{"formula": "Y2Sc3Cu2", "sg": "C2/m", "xc": "r²SCAN", "volume of the unit cell [Å³]": 321.3, "number of formula units Z": 2}
{"formula": "epsilon-iron sesquioxide", "xc": "r2SCAN+U+rVV10", "volume of the unit cell (40 atoms) [Å³]": 423.6, "volume per atom [Å³]": 10.59}
{"formula": "NaAlSe2", "sg": "C2", "xc": "r²SCAN", "volume of the unit cell (16 atoms) [Å³]": 590.3}
{"formula": "YLiOTe", "sg": "P3m1", "xc": "r²SCAN", "volume of the unit cell (Z = 1) [Å³]": 85.36}
{"formula": "Au3Sn4SiP6", "sg": "I-42m", "xc": "r2SCAN+rVV10", "volume of the unit cell [Å³]": 1198, "number of formula units Z": 4}
{"formula": "Na3TaSe4", "sg": "I-42m", "xc": "r²SCAN", "volume of the unit cell (Z = 2) [Å³]": 513.4, "volume per atom [Å³]": 32.09}
{"formula": "Sr4NiPdCu2", "sg": "Pmma", "xc": "r²SCAN", "volume of the unit cell [Å³]": 498.1, "number of formula units Z": 2, "volume per atom [Å³]": 31.13}
{"formula": "CmCr2Si2C", "sg": "P4/mmm", "xc": "r²SCAN", "volume of the unit cell (6 atoms) [Å³]": 84.96}
{"formula": "CoNiB2", "sg": "P4/mmm", "xc": "PET-OMat-S (machine-learned potential)", "volume of the unit cell [Å³]": 31.15, "number of formula units Z": 1}
{"formula": "Y6PdSe2S3", "sg": "C2/m", "xc": "r²SCAN", "volume of the unit cell (Z = 2) [Å³]": 543.4}
{"formula": "ZrSiC2", "sg": "P63mc", "xc": "PBE", "volume of the unit cell [Å³]": 107.9, "number of formula units Z": 2, "volume per atom [Å³]": 13.49}
{"formula": "Y2Mg3Cu2", "sg": "C2/m", "xc": "r²SCAN", "volume of the unit cell [Å³]": 305.8, "number of formula units Z": 2}
{"formula": "B2 MgLa", "sg": "Pm-3m", "xc": "LDA", "volume of the unit cell [Å³]": 57.54, "number of formula units Z": 1, "volume per atom [Å³]": 28.77}
{"formula": "Ta3Si2", "sg": "P4/mbm", "xc": "rMS-RPBEl", "volume of the unit cell [Å³]": 156.1, "number of formula units Z": 2}
{"formula": "MgCd2ZnS4", "sg": "P-42m", "xc": "r²SCAN", "volume of the unit cell [Å³]": 184.5, "number of atoms in the cell": 8}
{"formula": "Sc5Ir6Al", "sg": "Immm", "xc": "r2SCAN+SOC", "volume of the unit cell (24 atoms) [Å³]": 384.3, "volume per atom [Å³]": 16.01}
{"formula": "NaEuBO3", "sg": "C2/m", "xc": "r²SCAN", "volume of the unit cell (Z = 4) [Å³]": 289.7}
{"formula": "Nb3Rh2As2", "sg": "C2/m", "xc": "r2SCAN+rVV10", "volume of the unit cell [Å³]": 440.4, "number of atoms in the cell": 28}
{"formula": "Re2FeNi12Rh8B6", "sg": "Fm-3m", "xc": "r²SCAN", "volume of the unit cell [Å³]": 1267, "number of formula units Z": 4, "volume per atom [Å³]": 10.92}
{"formula": "AgLi7O4", "sg": "R-3m", "xc": "PBE", "volume of the unit cell (hexagonal axes) [Å³]": 462.0, "number of atoms in the cell": 36}
{"formula": "InB3N4", "sg": "Pmm2", "xc": "LDA", "volume of the unit cell (8 atoms) [Å³]": 85.70}
{"formula": "Ge9Si", "sg": "Imm2", "xc": "PET-OMat-S (machine-learned potential)", "volume of the unit cell [Å³]": 470.5, "number of atoms in the cell": 20}
{"formula": "In2Te", "sg": "P-3m1", "xc": "HSEsol+SOC", "volume of the unit cell [Å³]": 89.34, "number of atoms in the cell": 3}
{"formula": "ThCr2Si2-type LuIr2Si2", "xc": "r²SCAN", "volume of the unit cell (10 atoms) [Å³]": 160.0}